Simulation summary

We ran r2SCAN meta-GGA on CaPd$_{2}$SnSb (P4/nmm) and found that its Drude plasma frequency is 5.09 eV, its square root of the mean-square Fermi velocity is 6.83 ×10⁵ m/s, its λ × ρ$_{0}$ is 13.6 ×10⁻¹⁶ Ω m², its lowest plasma frequency ω$_{p}$ is 4.80 eV, its largest principal plasma frequency is 5.22 eV and its resistivity × MFP along the best axis is 12.5 ×10⁻¹⁶ Ω m².
We ran r2SCAN meta-GGA on Y$_{4}$ZnIn$_{3}$ (P4/mmm) and found that its Drude plasma frequency is 3.11 eV, its square root of the mean-square Fermi velocity is 4.52 ×10⁵ m/s, its λ × ρ$_{0}$ is 27.8 ×10⁻¹⁶ Ω m², its lowest plasma frequency ω$_{p}$ is 2.56 eV, its largest principal plasma frequency is 3.35 eV and its resistivity × MFP along the best axis is 25.5 ×10⁻¹⁶ Ω m².
When Y$_{2}$NiPd (P2$_{1}$/m) is calculated with r2SCAN meta-GGA, the Drude plasma frequency is 4.29 eV, the square root of the mean-square Fermi velocity is 4.69 ×10⁵ m/s, the λ × ρ$_{0}$ is 13.1 ×10⁻¹⁶ Ω m², the lowest plasma frequency ω$_{p}$ is 3.29 eV, the largest principal plasma frequency is 5.14 eV and the resistivity × MFP along the best axis is 9.30 ×10⁻¹⁶ Ω m².
We ran r2SCAN meta-GGA on BaCaMgGa (F-43m) and found that its Drude plasma frequency is 3.92 eV, its square root of the mean-square Fermi velocity is 4.81 ×10⁵ m/s and its λ × ρ$_{0}$ is 16.8 ×10⁻¹⁶ Ω m².
When Ir$_{2}$Ga$_{13}$ (P$\bar{1}$) is calculated with r2SCAN meta-GGA, the Drude plasma frequency is 3.65 eV, the square root of the mean-square Fermi velocity is 6.30 ×10⁵ m/s, the λ × ρ$_{0}$ is 26.2 ×10⁻¹⁶ Ω m², the lowest plasma frequency ω$_{p}$ is 2.41 eV, the largest principal plasma frequency is 4.80 eV and the resistivity × MFP along the best axis is 16.8 ×10⁻¹⁶ Ω m².
When Ca$_{5}$Au$_{2}$Ge (I4/mcm) is calculated with r2SCAN meta-GGA, the Drude plasma frequency is 1.91 eV, the square root of the mean-square Fermi velocity is 3.26 ×10⁵ m/s, the λ × ρ$_{0}$ is 47.8 ×10⁻¹⁶ Ω m², the lowest plasma frequency ω$_{p}$ is 1.86 eV, the largest principal plasma frequency is 1.93 eV and the resistivity × MFP along the best axis is 46.6 ×10⁻¹⁶ Ω m².
When HfZrGa$_{6}$ (P4/mmm) is calculated with r2SCAN meta-GGA, the Drude plasma frequency is 7.57 eV, the square root of the mean-square Fermi velocity is 9.99 ×10⁵ m/s, the λ × ρ$_{0}$ is 9.24 ×10⁻¹⁶ Ω m², the lowest plasma frequency ω$_{p}$ is 7.51 eV, the largest principal plasma frequency is 7.69 eV and the resistivity × MFP along the best axis is 8.97 ×10⁻¹⁶ Ω m².
When PdAuSb (I4mm) is calculated with r2SCAN meta-GGA, the Drude plasma frequency is 6.73 eV, the square root of the mean-square Fermi velocity is 9.55 ×10⁵ m/s, the λ × ρ$_{0}$ is 10.8 ×10⁻¹⁶ Ω m², the lowest plasma frequency ω$_{p}$ is 6.01 eV, the largest principal plasma frequency is 7.07 eV and the resistivity × MFP along the best axis is 10.1 ×10⁻¹⁶ Ω m².
We ran r2SCAN meta-GGA on Y$_{3}$NiPt$_{2}$ (P2$_{1}$/m) and found that its Drude plasma frequency is 3.17 eV, its square root of the mean-square Fermi velocity is 3.55 ×10⁵ m/s, its λ × ρ$_{0}$ is 18.6 ×10⁻¹⁶ Ω m², its lowest plasma frequency ω$_{p}$ is 2.64 eV, its largest principal plasma frequency is 3.68 eV and its resistivity × MFP along the best axis is 14.5 ×10⁻¹⁶ Ω m².
When Zr4IrCu3 (R-3m) is calculated with r2SCAN meta-GGA, the Drude plasma frequency is 3.22 eV, the square root of the mean-square Fermi velocity is 2.86 ×10⁵ m/s, the λ × ρ$_{0}$ is 15.6 ×10⁻¹⁶ Ω m², the lowest plasma frequency ω$_{p}$ is 2.99 eV, the largest principal plasma frequency is 3.33 eV and the resistivity × MFP along the best axis is 15.3 ×10⁻¹⁶ Ω m².
We ran r2SCAN meta-GGA on ZrTi5 (Cmmm) and found that its Drude plasma frequency is 3.92 eV, its square root of the mean-square Fermi velocity is 2.86 ×10⁵ m/s, its λ × ρ$_{0}$ is 9.66 ×10⁻¹⁶ Ω m², its lowest plasma frequency ω$_{p}$ is 3.65 eV, its largest principal plasma frequency is 4.04 eV and its resistivity × MFP along the best axis is 8.75 ×10⁻¹⁶ Ω m².
We ran r2SCAN meta-GGA on Mg$_{5}$Pd$_{6}$Au (Immm) and found that its Drude plasma frequency is 5.73 eV, its square root of the mean-square Fermi velocity is 9.86 ×10⁵ m/s, its λ × ρ$_{0}$ is 15.4 ×10⁻¹⁶ Ω m², its lowest plasma frequency ω$_{p}$ is 4.98 eV, its largest principal plasma frequency is 6.73 eV and its resistivity × MFP along the best axis is 11.5 ×10⁻¹⁶ Ω m².
When Sr3AgBi3 (C2/m) is calculated with r2SCAN+rVV10, the Drude plasma frequency is 1.64 eV, the square root of the mean-square Fermi velocity is 6.06 ×10⁵ m/s, the λ × ρ$_{0}$ is 117 ×10⁻¹⁶ Ω m², the lowest plasma frequency ω$_{p}$ is 0.82 eV, the largest principal plasma frequency is 2.25 eV and the resistivity × MFP along the best axis is 63.2 ×10⁻¹⁶ Ω m².
We ran r2SCAN meta-GGA on Pd4Pt2Zn (C2/m) and found that its Drude plasma frequency is 3.74 eV, its square root of the mean-square Fermi velocity is 2.62 ×10⁵ m/s, its λ × ρ$_{0}$ is 11.1 ×10⁻¹⁶ Ω m², its lowest plasma frequency ω$_{p}$ is 3.46 eV, its largest principal plasma frequency is 3.96 eV and its resistivity × MFP along the best axis is 9.08 ×10⁻¹⁶ Ω m².
We ran r2SCAN meta-GGA on Sr$_{3}$PdGa$_{3}$Ge$_{2}$ (P$\bar{6}$2m) and found that its Drude plasma frequency is 3.47 eV, its square root of the mean-square Fermi velocity is 4.99 ×10⁵ m/s, its λ × ρ$_{0}$ is 22.7 ×10⁻¹⁶ Ω m², its lowest plasma frequency ω$_{p}$ is 3.13 eV, its largest principal plasma frequency is 3.62 eV and its resistivity × MFP along the best axis is 21.1 ×10⁻¹⁶ Ω m².
When YRh$_{4}$In (F$\bar{4}$3m) is calculated with r2SCAN meta-GGA, the Drude plasma frequency is 3.63 eV, the square root of the mean-square Fermi velocity is 2.81 ×10⁵ m/s and the λ × ρ$_{0}$ is 12.0 ×10⁻¹⁶ Ω m².
When CaRhCu (Imma) is calculated with r2SCAN meta-GGA, the Drude plasma frequency is 3.74 eV, the square root of the mean-square Fermi velocity is 3.76 ×10⁵ m/s, the λ × ρ$_{0}$ is 14.4 ×10⁻¹⁶ Ω m², the lowest plasma frequency ω$_{p}$ is 3.14 eV, the largest principal plasma frequency is 4.43 eV and the resistivity × MFP along the best axis is 11.5 ×10⁻¹⁶ Ω m².
We ran r2SCAN meta-GGA on Ba$_{6}$PdPtAg$_{2}$ (P2$_{1}$/c) and found that its Drude plasma frequency is 1.57 eV, its square root of the mean-square Fermi velocity is 2.51 ×10⁵ m/s, its λ × ρ$_{0}$ is 53.8 ×10⁻¹⁶ Ω m², its lowest plasma frequency ω$_{p}$ is 1.43 eV, its largest principal plasma frequency is 1.77 eV and its resistivity × MFP along the best axis is 42.2 ×10⁻¹⁶ Ω m².
When TiPdPtZn (I$\bar{4}$m2) is calculated with r2SCAN meta-GGA, the Drude plasma frequency is 1.53 eV, the square root of the mean-square Fermi velocity is 2.93 ×10⁵ m/s, the λ × ρ$_{0}$ is 74.4 ×10⁻¹⁶ Ω m², the lowest plasma frequency ω$_{p}$ is 1.25 eV, the largest principal plasma frequency is 1.65 eV and the resistivity × MFP along the best axis is 69.1 ×10⁻¹⁶ Ω m².
We ran r2SCAN meta-GGA on NiPtCuSn (F$\bar{4}$3m) and found that its Drude plasma frequency is 6.98 eV, its square root of the mean-square Fermi velocity is 7.64 ×10⁵ m/s and its λ × ρ$_{0}$ is 7.77 ×10⁻¹⁶ Ω m².
We ran r2SCAN meta-GGA on Mg$_{2}$Co$_{5}$GeB$_{2}$ (P4/mbm) and found that its Drude plasma frequency is 2.56 eV, its square root of the mean-square Fermi velocity is 3.10 ×10⁵ m/s, its λ × ρ$_{0}$ is 26.1 ×10⁻¹⁶ Ω m², its lowest plasma frequency ω$_{p}$ is 2.06 eV, its largest principal plasma frequency is 3.33 eV and its resistivity × MFP along the best axis is 15.6 ×10⁻¹⁶ Ω m².
We ran r2SCAN meta-GGA on MnSi2 (P4/mmm) and found that its Drude plasma frequency is 2.15 eV, its square root of the mean-square Fermi velocity is 2.62 ×10⁵ m/s, its λ × ρ$_{0}$ is 36.0 ×10⁻¹⁶ Ω m², its lowest plasma frequency ω$_{p}$ is 1.50 eV, its largest principal plasma frequency is 2.40 eV and its resistivity × MFP along the best axis is 27.1 ×10⁻¹⁶ Ω m².
We ran r2SCAN meta-GGA on Pt$_{2}$CuAu$_{6}$ (C2/m) and found that its Drude plasma frequency is 6.30 eV, its square root of the mean-square Fermi velocity is 8.44 ×10⁵ m/s, its λ × ρ$_{0}$ is 11.1 ×10⁻¹⁶ Ω m², its lowest plasma frequency ω$_{p}$ is 6.08 eV, its largest principal plasma frequency is 6.62 eV and its resistivity × MFP along the best axis is 10.4 ×10⁻¹⁶ Ω m².
We ran r2SCAN meta-GGA on Sc2FeB6 (Pbam) and found that its Drude plasma frequency is 1.77 eV, its square root of the mean-square Fermi velocity is 2.70 ×10⁵ m/s, its λ × ρ$_{0}$ is 48.0 ×10⁻¹⁶ Ω m², its lowest plasma frequency ω$_{p}$ is 1.49 eV, its largest principal plasma frequency is 1.95 eV and its resistivity × MFP along the best axis is 42.0 ×10⁻¹⁶ Ω m².
We ran r2SCAN meta-GGA on YPt$_{4}$Al$_{3}$ (R$\bar{3}$m) and found that its Drude plasma frequency is 5.05 eV, its square root of the mean-square Fermi velocity is 8.69 ×10⁵ m/s, its λ × ρ$_{0}$ is 17.3 ×10⁻¹⁶ Ω m², its lowest plasma frequency ω$_{p}$ is 3.64 eV, its largest principal plasma frequency is 5.63 eV and its resistivity × MFP along the best axis is 13.8 ×10⁻¹⁶ Ω m².
When CaLa$_{3}$Pt$_{2}$ (Pmc2$_{1}$) is calculated with r2SCAN meta-GGA, the Drude plasma frequency is 2.25 eV, the square root of the mean-square Fermi velocity is 2.48 ×10⁵ m/s, the λ × ρ$_{0}$ is 26.4 ×10⁻¹⁶ Ω m², the lowest plasma frequency ω$_{p}$ is 1.41 eV, the largest principal plasma frequency is 3.03 eV and the resistivity × MFP along the best axis is 15.8 ×10⁻¹⁶ Ω m².
When AuCu3-type GdSn$_{3}$ is calculated with r2SCAN meta-GGA, the Drude plasma frequency is 6.64 eV, the square root of the mean-square Fermi velocity is 9.11 ×10⁵ m/s and the λ × ρ$_{0}$ is 11.1 ×10⁻¹⁶ Ω m².
We ran r2SCAN+rVV10 on monoclinic silver aluminum chloride (Ag2AlCl6) (C2/c) and found that its Drude plasma frequency is 2.05 eV, its square root of the mean-square Fermi velocity is 3.44 ×10⁵ m/s, its λ × ρ$_{0}$ is 40.8 ×10⁻¹⁶ Ω m², its lowest plasma frequency ω$_{p}$ is 0.21 eV, its largest principal plasma frequency is 3.53 eV and its resistivity × MFP along the best axis is 13.7 ×10⁻¹⁶ Ω m².
When La4AsPTe2 (P2/m) is calculated with r2SCAN+rVV10, the Drude plasma frequency is 3.36 eV, the square root of the mean-square Fermi velocity is 5.47 ×10⁵ m/s, the λ × ρ$_{0}$ is 24.9 ×10⁻¹⁶ Ω m², the lowest plasma frequency ω$_{p}$ is 2.84 eV, the largest principal plasma frequency is 3.66 eV and the resistivity × MFP along the best axis is 21.4 ×10⁻¹⁶ Ω m².
We ran r2SCAN meta-GGA on ScNi5P2 (Immm) and found that its Drude plasma frequency is 3.11 eV, its square root of the mean-square Fermi velocity is 2.67 ×10⁵ m/s, its λ × ρ$_{0}$ is 15.7 ×10⁻¹⁶ Ω m², its lowest plasma frequency ω$_{p}$ is 2.84 eV, its largest principal plasma frequency is 3.27 eV and its resistivity × MFP along the best axis is 14.3 ×10⁻¹⁶ Ω m².
We ran r2SCAN+rVV10 on Ba5Te4I (Immm) and found that its Drude plasma frequency is 2.37 eV, its square root of the mean-square Fermi velocity is 5.75 ×10⁵ m/s, its λ × ρ$_{0}$ is 51.6 ×10⁻¹⁶ Ω m², its lowest plasma frequency ω$_{p}$ is 2.17 eV, its largest principal plasma frequency is 2.53 eV and its resistivity × MFP along the best axis is 45.1 ×10⁻¹⁶ Ω m².
When FeB (iron monoboride) (I4$_{1}$/amd) is calculated with r2SCAN meta-GGA, the Drude plasma frequency is 4.38 eV, the square root of the mean-square Fermi velocity is 3.82 ×10⁵ m/s, the λ × ρ$_{0}$ is 10.5 ×10⁻¹⁶ Ω m², the lowest plasma frequency ω$_{p}$ is 3.14 eV, the largest principal plasma frequency is 4.88 eV and the resistivity × MFP along the best axis is 8.68 ×10⁻¹⁶ Ω m².